DFT results

hexagonal Zr₅RhSb₃ (P6₃/mcm) | PBE | volume of the unit cell 383.6 Å³ | number of formula units Z 2
monoclinic Ca₂Bi₂TeSe₃Br₂ (Cm) | PBEsol | volume of the unit cell 619.7 Å³ | number of formula units Z 2
triclinic AuGaSiF₆ (P1̄) | r2SCAN | volume of the unit cell 254.5 Å³ | number of atoms in the cell 18 | volume per atom 14.14 Å³
tetragonal WVO₄ (I4₁md) | r2SCAN+D3(BJ) | volume of the unit cell (24 atoms) 247.8 Å³ | volume per atom 10.32 Å³